DFT results

Ni2MnPt6Fe3 [C2/m]; PBEsol+DMFT (remark: not the ground state); largest local d moment surviving at long times in the paramagnet 3.794 μ_B; max. instantaneous d moment 3.923 μ_B
Ti3Am3MnNaO12 [P1]; r²SCAN+U; shortest Ti–O bond length 1.84 angstrom; shortest Mn–O bond length 2.07 angstrom; shortest Am–O bond length 2.29 angstrom; shortest Na–O bond length 2.32 angstrom
ammonium polyphosphate form II (NH4PO3); r²SCAN+rVV10; distance to the convex hull 0.0 meV atom⁻¹; cohesive energy of the solid 4.25 eV/atom; crystal density 2.01 g/cm3 [lab value: NH4PO3 (monoclinic): density = 2.21 g/cm³]
K2Na3TlCl6 [C2/m]; r²SCAN+rVV10; distance to the convex hull 25 meV atom⁻¹; cohesive energy of the solid 3.30 eV/atom; crystal density 3.00 g/cm3; formation energy E_f calculated with spin–orbit coupling (SOC) -2.000 eV/atom
CuRbO2 [Cmcm]; r²SCANh; static dielectric constant κ 6.0
delafossite copper(I) aluminate [R-3m], O vacancy; r²SCAN with HSE06 band edges (remark: further charges may be stable); ZPL (e⁻ capture at q = +1) 2.38 eV; E_rel (e⁻ capture at q = +1) 0.55 eV; mean energy of the phonons coupled to electron capture by a center of charge +1 51 meV; Huang–Rhys factor (lower bound) for electron capture in the +1 charge state 10.9; classical CC-diagram barrier to nonradiative electron trapping by a defect of charge +1 1.51 eV; peak photon energy emitted if electron capture by the +1 charge state is radiative 1.83 eV
Bi4O5S [P2_1]; r²SCAN+rVV10; total magnetic moment per atom 0.00 μ_B/atom
Sn2Ni2Zr [P4/nmm]; r²SCAN; interband part of Im ε(ω) at a photon energy of 3 eV 14; interband part of Im ε(ω) at a photon energy of 5 eV 10
ordered Ba0.5Sr0.5GaGe [P4mm]; PBEsol; calculated E_gap 0.00 eV
NaBaCe2(CO3)4F [P63/mmc]; r²SCAN+U; first-order pressure coefficient of the electronic gap -6.4 meV/GPa; calculated dE_g/d ln V 0.53 eV; calculated volume deformation potential of the minimum direct band gap 0.53 eV; logarithmic volume derivative of the magnetic moment 0.03; bulk modulus (K) 82.2 GPa
Sn7Te3S10Cl8 [P1]; r²SCAN+rVV10; atomic volume 28.6 Å^3/atom
Cs3Sn2S2O8Cl3 [C2/m]; r²SCAN; density-of-states mass of conduction electrons 1.9 m_0; conduction band effective density of states Nc at 300 K 6.7e+19 per cm³; CB1–CB2 separation 0.40 eV; mh* 1.2 m_0; valence-band density-of-states effective mass 3.0 m_0; NV (300 K) 1.3e+20 per cm³